DFT results

r2SCAN meta-GGA gives ZrAgZn$_{17}$ [#160] an energy of formation of -0.09 eV/atom.

rMS-RPBEl gives TiTaAgAl [#47] an energy of formation of -0.09 eV/atom.

HSE06 hybrid DFT predicts that Cd$_3$BeS$_4$ [#31] has an energy of formation of -0.85 eV/atom.

r2SCAN meta-GGA gives TlCuScF$_6$ [#5] an energy of formation of -2.90 eV/atom.